DFT results

Q: What does r2SCAN meta-GGA give for Ta5Mo3 in P4/mmm, tetragonal?
A: The E_hull is 0.0 meV per atom, the cohesive energy per atom is 7.25 eV per atom, the total DOS at the Fermi energy is 0.88 per eV per atom, the bare electronic specific heat coefficient γ is 16.64 mJ/(mol K²), the volumetric mass density is 14.59 g/cm³ and the formation energy with SOC is -0.178 eV per atom.

Task: estimate the r2SCAN meta-GGA result for V3Se4 in C2/m, monoclinic.
Answer: lattice vibrational entropy at 50 K 15.4 J/(mol K), lattice vibrational entropy at 100 K 63.7 J/(mol K), lattice vibrational entropy at 200 K 153.3 J/(mol K), lattice vibrational entropy at 298 K 216.3 J/(mol K), lattice vibrational entropy at 600 K 333.9 J/(mol K) and lattice vibrational entropy at 1000 K 422.1 J/(mol K)

Q: What does r2SCAN meta-GGA give for La2Cu3InAl4 in P-4m2, tetragonal?
A: The E_hull is 65 meV per atom, the cohesive energy per atom is 4.08 eV per atom, the total DOS at the Fermi energy is 0.40 per eV per atom, the bare electronic specific heat coefficient γ is 9.4 mJ/(mol K²) and the volumetric mass density is 5.80 g/cm³.

Q: What does r2SCAN meta-GGA give for YbPdGe2 in Immm, orthorhombic?
A: The E_hull is 0.0 meV per atom, the cohesive energy per atom is 4.18 eV per atom, the total DOS at the Fermi energy is 0.60 per eV per atom, the bare electronic specific heat coefficient γ is 5.64 mJ/(mol K²), the volumetric mass density is 9.13 g/cm³ and the formation energy with SOC is -0.721 eV per atom.

Task: estimate the r2SCAN, harmonic result for AgCd5 in Cm, monoclinic.
Answer: r2SCAN first phonon gap ω_top/ω_bottom (no gap = 1) 1, zero-point vibrational energy (ZPVE) from the r2SCAN meta-GGA 15.5 meV per atom and r2SCAN phonon entropy Sph(298 K) 298.2 J/(mol K)

Q: What does r2SCAN+U give for Cs2Mn3CrF12 in R-3m, rhombohedral?
A: The E_hull is 0.0 meV per atom, the total DOS at the Fermi energy is 0.02 per eV per atom, the bare electronic specific heat coefficient γ is 1.1 mJ/(mol K²) and the volumetric mass density is 3.99 g/cm³.

Q: What does r2SCAN meta-GGA give for Ba2PtZn2 in C2/m?
A: The E_hull is 32 meV per atom, the cohesive energy per atom is 3.05 eV per atom, the total DOS at the Fermi energy is 0.56 per eV per atom, the bare electronic specific heat coefficient γ is 6.55 mJ/(mol K²), the volumetric mass density is 6.68 g/cm³ and the formation energy with SOC is -0.496 eV per atom.

Task: estimate the r2SCAN meta-GGA result for La2Pd4Zn3In in P-4m2, tetragonal.
Answer: E_hull 46 meV per atom, cohesive energy per atom 3.80 eV per atom, total DOS at the Fermi energy 0.49 per eV per atom, bare electronic specific heat coefficient γ 11.5 mJ/(mol K²) and volumetric mass density 8.39 g/cm³